DFT results

Within GW (G₀W₀@r2SCAN), C2 Mg1 Mn1 O6 in R$\bar{3}$ is found to have a theoretical lowest direct bandgap of 7.05 eV, a theoretical band-gap energy (incl. SOC) of 6.99 eV, a quasiparticle residue at the top of the valence band of 0.77 and a renormalisation factor Z at the conduction-band minimum of 0.80. Within hybrid DFT (HSE06), Mo1 Nb2 O8 in P1 is found to have a theoretical lowest direct bandgap of 3.80 eV and a theoretical band-gap energy (incl. SOC) of 3.30 eV. I6 K2 Sm1 Tl1 in R3 was studied in hybrid DFT (HSE06) (remark: 4f levels left out), where its theoretical lowest direct bandgap equals 3.86 eV, its theoretical band-gap energy (incl. SOC) equals 3.50 eV and its theoretical direct gap E$_g$,dir with spin-orbit coupling included equals 3.57 eV. Within r2SCANh, sulvanite-type copper niobium sulfide is found to have a theoretical lowest direct bandgap of 2.97 eV. Na2LiVO4 in Pmn21 was studied in hybrid DFT (HSE06), where its theoretical lowest direct bandgap equals 5.73 eV and its theoretical band-gap energy (incl. SOC) equals 5.66 eV. As2 O6 U1 in C2/m was studied in hybrid DFT (HSE06), where its theoretical lowest direct bandgap equals 3.10 eV, its theoretical band-gap energy (incl. SOC) equals 2.90 eV and its theoretical direct gap E$_g$,dir with spin-orbit coupling included equals 2.97 eV. K3Na2AlGe2S8 in P-1 was studied in hybrid DFT (HSE06), where its theoretical lowest direct bandgap equals 3.75 eV. Within hybrid DFT (HSE06), CaRe2O8 in P-3m1 is found to have a theoretical lowest direct bandgap of 5.52 eV, a theoretical band-gap energy (incl. SOC) of 5.45 eV and a theoretical direct gap E$_g$,dir with spin-orbit coupling included of 5.51 eV. Within hybrid DFT (HSE06), Ca2YbSe3 in P-3m1 is found to have a theoretical lowest direct bandgap of 1.54 eV, a theoretical band-gap energy (incl. SOC) of 0.87 eV and a theoretical direct gap E$_g$,dir with spin-orbit coupling included of 0.96 eV. Within GW (G₀W₀@r2SCAN), Ca3 Ga4 O9 in Cmm2 is found to have a theoretical lowest direct bandgap of 5.35 eV, a quasiparticle residue at the top of the valence band of 0.77, a renormalisation factor Z at the conduction-band minimum of 0.84, a theoretical band-gap energy (incl. SOC) of 5.35 eV and a theoretical direct gap E$_g$,dir with spin-orbit coupling included of 5.35 eV. Ac3 Cu2 Mn1 O9 in P$\bar{3}$m1 was studied in r2SCAN+U, where its theoretical lowest direct bandgap equals 0.31 eV and its theoretical band-gap energy (incl. SOC) equals 0.09 eV.